Simulation summary

## film of trigonal ZrSe2(0001) on palmierite-type Ba3V2O8(0001)
r2SCAN+rVV10 results
separation work: 0.274 J m⁻²
shortest interfacial contact distance: 3.28 angstrom
interface dipole barrier: 0.799 eV

## BaCaPtGa in Amm2, No. 38
r2SCAN meta-GGA results
G: 15.5 GPa
Young's modulus E: 39.0 GPa
Poisson's coefficient ν: 0.26
mass per unit volume: 6.09 g cm⁻³
bulk modulus (K): 25.8 GPa
universal anisotropy index (5G_V/GR + KV/KR − 6): 0.59

## ZrMn3In6 in Pm, No. 6
GGA-PBEsol results
electronic density of states near the Fermi level (within about 0.4 eV): 0.610 states/eV per atom
spin polarization near the Fermi level: -21.01 %
highest spin magnetic moment among all atomic sites: 3.460 μ_B
Mn2In3–Zr2In3 mixing energy (P4/m endmembers as reference): 3.740 meV atom⁻¹

## La2Ir2Al in C2/c, No. 15
r2SCAN meta-GGA results
n(Al 3p) per atom summed over filled states: 2.0
centre of gravity of the occupied Al 3p states with respect to the Fermi energy: -2.80 eV

## PuCm6O12 in R-3
HSE06 hybrid DFT results
theoretical bandgap Eg for a single spin orientation: 5.18 eV

## InSbTe3 in R3m, No. 160
rev-vdW-DF2 results
mass per unit volume: 6.43 g cm⁻³
ΔE vs. competing phases: 11 meV atom⁻¹

## MgHf2Cu6 in P6/mmm, No. 191
r2SCAN meta-GGA results
Drude plasma energy ħΩ_p: 4.78 eV
Fermi velocity vF (rms): 4.78 ×10⁵ m/s
ρλ: 11.2 ×10⁻¹⁶ Ω m²
smallest principal plasma frequency: 4.17 eV
largest principal value of ωp: 5.80 eV
ρλ product along the best axis: 7.62 ×10⁻¹⁶ Ω m²

## Mg3Ru2 in P4_132, No. 213, 99Ru Mössbauer parameters
r2SCAN meta-GGA results
Ru isomer shift δ (vs. Ru metal): -0.04 mm/s
Ru quadrupole coupling constant: -0.55 mm/s
main component Vzz of the EFG tensor at Ru: -7.07 ×10²¹ V/m²
quadrupole asymmetry parameter for ruthenium: 0.00

## Sr6CrN5 in P63/mcm
r2SCAN meta-GGA results
conduction-band density-of-states effective mass: 1.5 m_e
Nc at 300 K: 4.6e+19 cm⁻³
gap to the next-higher conduction band in the same spin channel: 0.19 eV
effective hole mass: 37 m_e
density of states effective mass of holes: 14 m_e
Nv at 300 K: 1.4e+21 cm⁻³

## Gd5Y11O24 in P1, No. 1
HSE06 hybrid DFT results
theoretical energy band gap: 5.43 eV

## Ni3Rh2Pt3 in Immm
r2SCAN meta-GGA results
Ni 3d projected DOS at the Fermi level (states/eV per Ni atom): 1.06
Rh 4d projected DOS at the Fermi level (states/eV per Rh atom): 0.84
Pt 5d projected DOS at the Fermi level (states/eV per Pt atom): 0.48

## PtIn3 in Immm
r2SCAN meta-GGA results
cell volume per atom: 23.6 Å³ per atom